Simulation summary

orthorhombic Ag2SnTe2S (space group No. 36) by r2SCAN+rVV10 (remark: may be too low, without LO-TO splitting) → highest phonon frequency ω_max 296 cm-1
C15b AuBe5 by DFT (r2SCAN) → highest phonon frequency ω_max 825 cm-1, average phonon frequency ⟨ω⟩ 403 cm-1, θ_D (from mean phonon frequency) 774 K, maximum phonon gap width Δω_max 127 cm-1, zero-point energy 75.0 meV atom⁻¹, mass-specific isochoric heat capacity at 298 K 0.445 kJ/(kg K)